Computed values

At the PBE+D3(BJ) level, LiBiBr4 (space group R-3m) shows a conventional cell volume (hexagonal axes) of 493.6 Å³ and a number of atoms in the cell of 18.
At the DFT (PBEsol) level, Zn$_{2}$TeSe (space group P-4m2) shows a conventional cell volume of 100.5 Å³ and a number of formula units Z of 1.
At the r2SCAN meta-GGA level, KPt3Pb4 (space group R-3m) shows a conventional cell volume (hexagonal axes) of 1460 Å³ and a number of formula units Z of 6.
At the r2SCAN meta-GGA level, VIr$_{2}$Zn (space group P4/mmm) shows a conventional cell volume of 55.03 Å³ and a number of atoms in the cell of 4.
At the PET-OMat-S (machine-learned potential) level, Tl$_{2}$Ge$_{2}$Br$_{3}$I$_{3}$ (space group Cm) shows a conventional cell volume of 881.3 Å³ and a number of atoms in the cell of 20.
At the PET-OMat-S (machine-learned potential) level, Sn$_{2}$Sc$_{2}$Se$_{5}$ (space group Cm) shows a conventional cell volume (18 atoms) of 481.2 Å³.
At the r2SCAN meta-GGA level, Al$_{2}$CS (space group I-42d) shows a conventional cell volume (16 atoms) of 243.4 Å³ and a volume per atom of 15.21 Å³.
According to r2SCAN meta-GGA, SrSc$_{2}$O (space group R-3m) has a conventional cell volume (hexagonal axes) of 257.6 Å³, a number of formula units Z of 3 and a volume per atom of 21.47 Å³.
At the DFT (PBEsol) level, In$_{4}$Al$_{2}$P$_{5}$Sb (space group Cm) shows a conventional cell volume (Z = 2) of 599.3 Å³.
At the r²SCAN+U level, NiMnRh$_{2}$O$_{6}$ (space group R3) shows a conventional cell volume (hexagonal axes) of 302.7 Å³ and a number of atoms in the cell of 30.
At the r2SCAN meta-GGA level, ReCoB (space group Pnma) shows a conventional cell volume (Z = 4) of 117.4 Å³.
According to HSE06 hybrid DFT, GeTa$_{2}$C$_{2}$Sn (space group I-4m2) has a conventional cell volume of 208.0 Å³ and a number of atoms in the cell of 12.
According to DFT (PBEsol), Ga$_{2}$AlP$_{2}$Sb (space group P3m1) has a conventional cell volume (6 atoms) of 137.1 Å³ and a volume per atom of 22.85 Å³.
At the vdW-DF-cx level, Pb$_{2}$TiSnO$_{6}$ (space group Pmm2) shows a conventional cell volume of 134.4 Å³, a number of atoms in the cell of 10 and a volume per atom of 13.44 Å³.
According to r²SCAN+rVV10, RbCd$_{6}$ (space group P-31m) has a conventional cell volume (7 atoms) of 207.5 Å³.
At the LAK level, pyrite-type SiP2 (space group Pa-3) shows a conventional cell volume (12 atoms) of 189.4 Å³ and a volume per atom of 15.78 Å³.
According to HSE06 hybrid DFT, MgCdInBi (space group Pmmm) has a conventional cell volume of 103.1 Å³ and a number of formula units Z of 1.
According to DFT (PBE), TiSi$_{3}$O$_{8}$ (space group Immm) has a conventional cell volume (24 atoms) of 209.3 Å³.
At the r²SCAN+rVV10 level, ScO$_{2}$ (space group I4$_{1}$/amd) shows a conventional cell volume of 165.1 Å³ and a number of formula units Z of 4.
According to SevenNet-0 (machine-learned potential), Ca2TiTaO6 (space group P4/mmm) has a conventional cell volume (10 atoms) of 125.4 Å³ and a volume per atom of 12.54 Å³.
According to rVV10, cubic perovskite EuTiO$_{3}$ has a conventional cell volume (5 atoms) of 61.00 Å³ and a volume per atom of 12.20 Å³.
At the SevenNet-0 (machine-learned potential) level, VMo$_{2}$N$_{3}$ (space group P6$_{3}$/mmc) shows a conventional cell volume of 117.0 Å³ and a number of atoms in the cell of 12.
According to revPBE+D3(BJ), α-SnO has a conventional cell volume (Z = 2) of 70.22 Å³.
At the DFT (PBEsol) level, SnSi (space group P2$_{1}$) shows a conventional cell volume (12 atoms) of 271.1 Å³.